RPBE predicts that the (10-12) surface of Hf2ZrC3 (space group P-3m1) has an adsorption energy of H by RPBE of -0.477 eV.
RPBE gives the (0001) surface of CoNi2Si6 (space group P-3m1) an adsorption energy of H by RPBE of 0.18 eV, an adsorption energy of S by RPBE of -0.35 eV and an adsorption energy of H less that of S by RPBE of 0.53 eV.
RPBE predicts that Ta2AlB2(001) surface (space group Pmmn) (slab: large) has an adsorption energy of H by RPBE of -0.62 eV.
RPBE predicts that Mn4Co3(11-20) surface (space group R-3) has an adsorption energy of H by RPBE of -0.67 eV, an adsorption energy of OH by RPBE of -0.96 eV and an adsorption energy of H less that of OH by RPBE of 0.29 eV.
RPBE gives Ti6Ta3Au4C6(0001) surface (space group R-3m) an adsorption energy of H by RPBE of 0.44 eV.
RPBE gives Mn6Co6Ga3Ge(11-20) surface (space group R-3m) an adsorption energy of H by RPBE of -0.72 eV, an adsorption energy of S by RPBE of -2.372 eV and an adsorption energy of H less that of S by RPBE of 1.65 eV.
RPBE gives Nb4N5(001) surface (space group I4/m) (slab: large) an adsorption energy of H by RPBE of 0.02 eV, an adsorption energy of OH by RPBE of -0.62 eV and an adsorption energy of H less that of OH by RPBE of 0.64 eV.
RPBE gives the (110) surface of In2SnS (space group I-42d) (remark: relaxed again to a volume 10% larger than its try's) an adsorption energy of H by RPBE of 0.60 eV.